Calculated properties

We ran HSEsol on hcp Ti (strained +6.75% in shear between [0001] and [11-20]) and found that its average electron speed at the Fermi level is 4.431 10⁵ m/s.
When mobile holes (h⁺) in Ir1 P2 [P2_1/c, monoclinic] is calculated with HSE06 + spin-orbit coupling, the peak thermoelectric power factor per relaxation time at room temperature for a thermopower magnitude of 100 μV/K or more is 12 ×10¹⁰ W/(m K² s).
We ran r2SCAN on Pd3Au2In2 [R-3m] and found that its volume-normalized absorption cross section of a small nanosphere in water (400–700 nm) is 27 μm²/μm³ and its volume-normalized absorption cross section of a small nanosphere in water (700–1350 nm) is 3.8 μm²/μm³.
When F5 K1 Na1 Nb1 O1 [Pna2_1, orthorhombic] is calculated with r2SCAN, the mean atoms-in-molecules (AIM) basin volume for K is 19.4 Å^3, the mean atoms-in-molecules (AIM) basin volume for Na is 8.1 Å^3, the mean atoms-in-molecules (AIM) basin volume for Nb is 9.1 Å^3, the mean atoms-in-molecules (AIM) basin volume for O is 19.6 Å^3 and the mean atoms-in-molecules (AIM) basin volume for F is 16.4 Å^3.
We ran r2SCAN on L12 TaCo3 [Pm-3m, cubic] (+1.5% equibiaxial strain in (001)) and found that its mass per unit volume is 12.53 g/cm3, its average nearest-neighbor distance ⟨dNN⟩ is 2.548 Å, its shortest Co–X distance (X in the first shell) is 2.548 Å, its longest Co bond length in the first coordination shell is 2.584 Å and its strain component in the direction normal to (001) is -1.381 %. As measured, unstrained TaCo3 (α, Cu3Au type, Pm-3m) has a density of 12.25 g/cm³ (X-ray density, metastable phase, X-ray diffraction).
When Cl2 Mn3 O8 Sr4 [I4/mmm, tetragonal] is calculated with r2SCAN + spin-orbit coupling, the anisotropy constant K is 0.96 MJ/m³ and the E_MCA is 0.48 meV per magnetic atom.
When amorphous Zr62Ba38 oxide is calculated with r2SCAN+rVV10 (remark: a learned potential made the glass), the electronic contribution to the dielectric constant is 3.85 and the static relative permittivity is 18.4.
We ran LDA on ordered Cs1.5Rb0.5S [P-4m2, tetragonal] and found that its cell volume per atom is 39.5 Å³ per atom.